DFT results

[EAM (force field)] Mo6CoAg (space group Pm-3, No. 200): conventional cell volume (8 atoms) = 128.1 Å³
[PBEsol] MnSn4Te5 (space group I4): unit cell volume = 591.2 Å³, number of atoms in the cell = 20, volume per atom = 29.56 Å³
[r2SCAN] Li2MnN2 (space group P-3m1, No. 164): unit cell volume = 41.33 Å³, number of atoms in the cell = 5
[r2SCAN] NaInTe2 (space group I-42d, No. 122): unit cell volume (16 atoms) = 613.8 Å³
[r2SCAN] Pt4Cu5Ge (space group P-1): volume of the unit cell (Z = 1) = 133.6 Å³
[PBEsol] Co2AgCu2 (space group C2/m, No. 12): volume of the unit cell (10 atoms) = 121.2 Å³
[PBEsol] YCuW2O8 (space group P-1, No. 2): conventional cell volume = 153.5 Å³, number of atoms in the cell = 12
[r2SCAN] CuGaMoO5 (space group P4/nmm, No. 129): conventional cell volume (16 atoms) = 227.4 Å³, volume per atom = 14.21 Å³
[r2SCAN] Ti2CIn MAX phase: unit cell volume (8 atoms) = 120.1 Å³
[r2SCAN] TlCuCoS2 (space group Cc): volume of the conventional unit cell (20 atoms) = 414.8 Å³
[PET-OMat-S (machine-learned potential)] Hf3ZrC4 (space group I4/mmm, No. 139): unit cell volume = 202.6 Å³, number of formula units Z = 2
[r2SCAN+rVV10] LiSbSe2 (space group C2/c, No. 15): unit cell volume = 376.6 Å³, number of formula units Z = 4, volume per atom = 23.54 Å³
[r2SCAN+rVV10] Pt4AuCuSn2 (space group Amm2, No. 38): volume of the conventional unit cell (16 atoms) = 259.5 Å³
[r2SCAN] Cs2PdIrO6 (space group P-3m1, No. 164): unit-cell volume (Z = 1) = 185.4 Å³
[PBEsol+D3(BJ)] KRbMg2Sb2 (space group P4mm, No. 99): unit cell volume = 183.3 Å³, number of atoms in the cell = 6
[r2SCAN] K2CdSnS4 (space group I-4, No. 82): unit-cell volume = 461.6 Å³, number of atoms in the cell = 16, volume per atom = 28.85 Å³